First-principles data

TiVAl2 in I4/mmm, No. 139 / DFT-r2SCAN / energy above hull (E_hull) 23 meV per atom / cohesive energy per atom 4.51 eV/atom / Fermi-level density of states 0.45 per eV per atom / band-structure Sommerfeld coefficient γ_band 4.28 mJ/(mol K²) / mass density 4.15 g/cm³
Sc3MgN in Pm, No. 6 / DFT-r2SCAN / energy above hull (E_hull) 74 meV per atom / cohesive energy per atom 4.54 eV/atom / Fermi-level density of states 0.65 per eV per atom / band-structure Sommerfeld coefficient γ_band 7.60 mJ/(mol K²) / mass density 3.01 g/cm³
TiCoNiSn in F-43m / DFT-r2SCAN / energy above hull (E_hull) 82 meV per atom / cohesive energy per atom 4.68 eV/atom / Fermi-level density of states 0.51 per eV per atom / band-structure Sommerfeld coefficient γ_band 4.80 mJ/(mol K²) / mass density 8.39 g/cm³ / energy of formation including the spin-orbit interaction -0.352 eV/atom
Cu2SbBr6 in C2/m, No. 12 / r²SCAN+rVV10 / energy above hull (E_hull) 51 meV per atom / cohesive energy per atom 2.69 eV/atom / Fermi-level density of states 0.44 per eV per atom / band-structure Sommerfeld coefficient γ_band 9.27 mJ/(mol K²) / mass density 4.61 g/cm³ / energy of formation including the spin-orbit interaction -0.467 eV/atom
Y3InO in P1, No. 1 / r²SCAN+rVV10 / energy above hull (E_hull) 83 meV per atom / cohesive energy per atom 5.24 eV/atom / Fermi-level density of states 0.44 per eV per atom / band-structure Sommerfeld coefficient γ_band 5.25 mJ/(mol K²) / mass density 5.26 g/cm³
La5P4Te in Immm, No. 71 / r²SCAN+rVV10 / energy above hull (E_hull) 20 meV per atom / cohesive energy per atom 5.63 eV/atom / Fermi-level density of states 0.23 per eV per atom / band-structure Sommerfeld coefficient γ_band 5.3 mJ/(mol K²) / mass density 5.46 g/cm³ / energy of formation including the spin-orbit interaction -1.848 eV/atom
Ca2Rh3PtSb4 in P-4m2, No. 115 / DFT-r2SCAN / energy above hull (E_hull) 87 meV per atom / cohesive energy per atom 4.37 eV/atom / Fermi-level density of states 0.51 per eV per atom / band-structure Sommerfeld coefficient γ_band 11.9 mJ/(mol K²) / mass density 8.23 g/cm³ / energy of formation including the spin-orbit interaction -0.722 eV/atom
LaCu3Ti4O12 in Im-3 / r²SCAN+U / energy above hull (E_hull) 28 meV per atom / Fermi-level density of states 0.30 per eV per atom / band-structure Sommerfeld coefficient γ_band 14.2 mJ/(mol K²) / mass density 5.67 g/cm³
La3RuTl in P63/m, No. 176 / DFT-r2SCAN / energy above hull (E_hull) 0.0 meV per atom / cohesive energy per atom 4.50 eV/atom / Fermi-level density of states 0.37 per eV per atom / band-structure Sommerfeld coefficient γ_band 4.30 mJ/(mol K²) / mass density 7.90 g/cm³ / energy of formation including the spin-orbit interaction -0.483 eV/atom
GaCm3Br3 in Pm-3m, No. 221 / r²SCAN+rVV10 / energy above hull (E_hull) 50 meV per atom / cohesive energy per atom 4.16 eV/atom / Fermi-level density of states 0.34 per eV per atom / band-structure Sommerfeld coefficient γ_band 0.95 ×10⁻⁴ k_B/K per atom / mass density 8.57 g/cm³ / net magnetisation 0.00 μB per formula unit
IrPd4Pt4 in I4/mmm, No. 139 / DFT-r2SCAN / energy above hull (E_hull) 66 meV per atom / cohesive energy per atom 5.11 eV/atom / Fermi-level density of states 1.39 per eV per atom / band-structure Sommerfeld coefficient γ_band 29.43 mJ/(mol K²) / mass density 17.16 g/cm³ / energy of formation including the spin-orbit interaction 0.024 eV/atom
Y3NbAl8 in R3m, No. 160 / DFT-r2SCAN / energy above hull (E_hull) 61 meV per atom / cohesive energy per atom 4.45 eV/atom / Fermi-level density of states 0.39 per eV per atom / band-structure Sommerfeld coefficient γ_band 10.9 mJ/(mol K²) / mass density 4.20 g/cm³
Sr4Ca2Bi5 in Ibam, No. 72 / r²SCAN+rVV10 / energy above hull (E_hull) 62 meV per atom / cohesive energy per atom 3.28 eV/atom / Fermi-level density of states 0.34 per eV per atom / band-structure Sommerfeld coefficient γ_band 8.8 mJ/(mol K²) / mass density 6.43 g/cm³ / energy of formation including the spin-orbit interaction -1.019 eV/atom
Ca4YPt5 in P4/mmm, No. 123 / DFT-r2SCAN / energy above hull (E_hull) 33 meV per atom / cohesive energy per atom 5.10 eV/atom / Fermi-level density of states 0.21 per eV per atom / band-structure Sommerfeld coefficient γ_band 5.0 mJ/(mol K²) / mass density 9.70 g/cm³ / energy of formation including the spin-orbit interaction -0.954 eV/atom
Y2RuZn in P4/mmm, No. 123 / DFT-r2SCAN / energy above hull (E_hull) 45 meV per atom / cohesive energy per atom 4.35 eV/atom / Fermi-level density of states 0.65 per eV per atom / band-structure Sommerfeld coefficient γ_band 6.12 mJ/(mol K²) / mass density 6.86 g/cm³
PdAu6In in P-6m2, No. 187 / DFT-r2SCAN / energy above hull (E_hull) 40 meV per atom / cohesive energy per atom 3.50 eV/atom / Fermi-level density of states 0.31 per eV per atom / band-structure Sommerfeld coefficient γ_band 5.84 mJ/(mol K²) / mass density 16.6 g/cm³ / energy of formation including the spin-orbit interaction -0.118 eV/atom